formula	space group	theory	result
La3InB	Pm-3m	r²SCAN	nearest neighbours (La–B) 2.67 Å; nearest neighbours (La–In) 3.78 Å
Cs2MoBr4Cl2	C2/m	r2SCAN+U+rVV10	nearest neighbours (Mo–Cl) 2.38 Å; nearest neighbours (Mo–Br) 2.57 Å; nearest neighbours (Cs–Br) 3.65 Å
Ca2Ir4ZnAs3	P-4m2	r²SCAN	nearest neighbours (Ir–As) 2.36 Å; nearest neighbours (Ir–Zn) 2.49 Å; nearest neighbours (Ca–Ir) 3.16 Å
V₂Te₃Se	Pm	r2SCAN+rVV10	nearest neighbours (V–Se) 2.46 Å; nearest neighbours (V–Te) 2.67 Å
MgPt2RhO6	Cmmm	r²SCAN	nearest neighbours (Rh–O) 1.95 Å; nearest neighbours (Pt–O) 2.01 Å; nearest neighbours (Mg–O) 2.15 Å
Sc₃Pd₄Zn₂	C2/m	r²SCAN	nearest neighbours (Pd–Zn) 2.57 Å; nearest neighbours (Sc–Pd) 2.74 Å
CuHgCoF₆	C2/c	r2SCAN+U	nearest neighbours (Cu–F) 1.91 Å; nearest neighbours (Co–F) 2.02 Å; nearest neighbours (Hg–F) 2.15 Å
Hf3TiSb2P2	P3m1	r²SCAN	nearest neighbours (Ti–P) 2.48 Å; nearest neighbours (Hf–P) 2.57 Å; nearest neighbours (Ti–Sb) 2.83 Å; nearest neighbours (Hf–Sb) 2.92 Å
Th₄UO₁₀	R-3m	r2SCAN+U	nearest neighbours (U–O) 2.37 Å; nearest neighbours (Th–O) 2.42 Å
Ba₂InPaO₆	Fm-3m	r²SCAN	nearest neighbours (In–O) 2.16 Å; nearest neighbours (Pa–O) 2.16 Å; nearest neighbours (Ba–O) 3.05 Å
PtBe₅	F-43m	r²SCAN	nearest neighbours (Be–Be) 2.10 Å; nearest neighbours (Pt–Be) 2.47 Å
Sr₂Mg₃	Fdd2	r²SCAN	nearest neighbours (Mg–Mg) 3.05 Å; nearest neighbours (Sr–Mg) 3.58 Å
Tl-2212 (Tl-2212)	-	r2SCAN+U	nearest neighbours (Cu–O) 1.96 Å; nearest neighbours (Tl–O) 2.07 Å; nearest neighbours (Ca–O) 2.50 Å; nearest neighbours (Ba–O) 2.73 Å
BiMgO₃	R-3	r²SCAN	nearest neighbours (Mg–O) 2.03 Å; nearest neighbours (Bi–O) 2.12 Å
CrV3Se8	R-3m	r2SCAN+rVV10	nearest neighbours (Cr–Se) 2.49 Å; nearest neighbours (V–Se) 2.49 Å
Lu₂MnS₄ thiospinel	-	r²SCAN	nearest neighbours (Mn–S) 2.45 Å; nearest neighbours (Lu–S) 2.67 Å
La5Sn2Bi2	Cmce	r2SCAN+rVV10	nearest neighbours (Sn–Sn) 3.14 Å; nearest neighbours (La–Sn) 3.29 Å; nearest neighbours (La–Bi) 3.35 Å
LaCoAl	C2/m	r²SCAN	nearest neighbours (Co–Al) 2.46 Å; nearest neighbours (La–Co) 2.54 Å
Rh₂CuZn₈	Immm	r²SCAN	nearest neighbours (Cu–Zn) 2.40 Å; nearest neighbours (Zn–Zn) 2.53 Å; nearest neighbours (Rh–Zn) 2.54 Å
NaCuMgSe₂	P2/c	r²SCAN	nearest neighbours (Cu–Se) 2.24 Å; nearest neighbours (Mg–Se) 2.63 Å; nearest neighbours (Na–Se) 2.96 Å
Ca2BN2Cl	Pnma	r²SCAN	nearest neighbours (B–N) 1.33 Å; nearest neighbours (Ca–N) 2.34 Å; nearest neighbours (Ca–Cl) 2.85 Å
Hf2Fe2In	Cmmm	r²SCAN	nearest neighbours (Fe–Fe) 2.32 Å; nearest neighbours (Hf–Fe) 2.68 Å; nearest neighbours (Fe–In) 2.78 Å
Tl₂TiCl₅	Pmmm	r2SCAN+U+rVV10	nearest neighbours (Ti–Cl) 2.41 Å; nearest neighbours (Tl–Cl) 3.43 Å
Ba₂Pd₂Cu₁₅	R-3m	r²SCAN	nearest neighbours (Cu–Cu) 2.47 Å; nearest neighbours (Pd–Pd) 2.61 Å; nearest neighbours (Ba–Pd) 3.03 Å
Sr₂PtO₄	Pbam	r²SCAN	nearest neighbours (Pt–O) 2.04 Å; nearest neighbours (Sr–O) 2.43 Å
TlY(CO₃)₂	C2/c	r²SCAN	nearest neighbours (C–O) 1.26 Å; nearest neighbours (Y–O) 2.28 Å; nearest neighbours (Tl–O) 2.84 Å
SrCuIn	C2/m	r²SCAN	nearest neighbours (Cu–Cu) 2.64 Å; nearest neighbours (Cu–In) 2.64 Å; nearest neighbours (Sr–Cu) 2.97 Å
K₃UCl₇	Cm	r2SCAN+U	nearest neighbours (U–Cl) 2.65 Å; nearest neighbours (K–Cl) 3.03 Å
BaPuO₂	R-3m	r2SCAN+U	nearest neighbours (Pu–O) 2.43 Å; nearest neighbours (Ba–O) 2.84 Å
GaZr₄N₂S	P-6m2	r²SCAN	nearest neighbours (Zr–N) 2.26 Å; nearest neighbours (Zr–S) 2.65 Å; nearest neighbours (Ga–Zr) 2.92 Å
BaPtZn₄	Pmma	r²SCAN	nearest neighbours (Pt–Zn) 2.45 Å; nearest neighbours (Zn–Zn) 2.72 Å; nearest neighbours (Ba–Pt) 3.17 Å
Rb₂SmPuTe₄	P2/m	r2SCAN+rVV10	nearest neighbours (Sm–Te) 3.15 Å; nearest neighbours (Pu–Te) 3.16 Å; nearest neighbours (Rb–Te) 3.62 Å